First-principles data

Compound & Space group & Method & Result \\
\hline
Sr2SbBr & I4_1/amd & PBEsol & unit-cell volume (Z = 4) 557.4 Å³ \\
IrAl5 & R-3c & PBEsol & unit-cell volume (hexagonal axes, Z = 6) 537.4 Å³ \\
AlSbO3 & R-3 & HSE06+D3 & unit-cell volume (hexagonal axes, 30 atoms) 399.3 Å³ \\
Zn2N & R-3m & PBE+D3(BJ) & unit-cell volume (hexagonal axes) 108.2 Å³; number of formula units Z 3 \\
Na2HF & P4/mmm & rev-vdW-DF2 & unit-cell volume (Z = 1) 51.46 Å³; volume per atom 12.86 Å³ \\
TaTi3V4Si4 & I4mm & r²SCAN & unit-cell volume (Z = 2) 346.1 Å³ \\
Y2Co3RhB4C2 & C222 & PBEsol & unit-cell volume 259.8 Å³; number of atoms in the cell 24; volume per atom 10.82 Å³ \\
Mg4CuAg3Sb4 & I-42m & r²SCAN & unit-cell volume 532.3 Å³; number of atoms in the cell 24 \\
spinel Y2CdTe4 & Fd-3m & r²SCAN & unit-cell volume 1998 Å³; number of formula units Z 8 \\
LaPdAg2In4 & R-3m & r²SCAN & unit-cell volume (hexagonal axes) 540.2 Å³; number of atoms in the cell 24 \\
Mg3LuSc2 & P-3m1 & PBEsol & unit-cell volume (6 atoms) 140.3 Å³ \\
Zr2CdN & Cmcm & PET-OMat-S (machine-learned potential) & unit-cell volume (16 atoms) 274.7 Å³ \\